Formula, Space group, Method, Result
C18H14MnN8O4, P-1, r2SCAN+rVV10, Mn phonon band center 170 cm^-1; C phonon band center 821 cm^-1; O phonon band center 479 cm^-1; N phonon band center 535 cm^-1; H phonon band center 1673 cm^-1
DyCo(CN)6·4H2O, Cmcm, r2SCAN+rVV10, Dy phonon band center 134 cm^-1; Co phonon band center 357 cm^-1; C phonon band center 746 cm^-1; O phonon band center 380 cm^-1; N phonon band center 557 cm^-1; H phonon band center 1662 cm^-1
TiRu3O8, Immm, r²SCAN, Ti phonon band center 231 cm^-1; Ru phonon band center 249 cm^-1; O phonon band center 466 cm^-1
Ba3ZrIr2O9, P63/mmc, r²SCAN, Ba phonon band center 100 cm^-1; Zr phonon band center 230 cm^-1; Ir phonon band center 201 cm^-1; O phonon band center 409 cm^-1
BaGdAgS3, Cmcm, r2SCAN+rVV10, Ag phonon band center 95 cm^-1; Ba phonon band center 82 cm^-1; Gd phonon band center 105 cm^-1; S phonon band center 221 cm^-1
Ba2HBr2F, P-4m2, r2SCAN+rVV10, Ba phonon band center 95 cm^-1; H phonon band center 814 cm^-1; Br phonon band center 93 cm^-1; F phonon band center 224 cm^-1
MgZn3Se4, P-43m, r²SCAN, Mg phonon band center 261 cm^-1; Zn phonon band center 143 cm^-1; Se phonon band center 154 cm^-1
Th3Bi4, I-43d, r2SCAN+rVV10, mean phonon frequency 86 cm^-1; Debye temperature ΘD based on the mean phonon frequency ⟨ω⟩ 165 K; maximum phonon gap width Δω_max 0 cm^-1; vibrational energy at 0 K 16.0 meV per atom; specific isochoric heat capacity cv at T = 298 K 0.112 J/(g K)